Simulation summary

r²SCAN, harmonic run on Nd4ZnSe3 (I4/mmm), element: Zn finished: r2SCAN rms vibrational amplitude of Zn per Cartesian direction at 298 K = 0.094 Å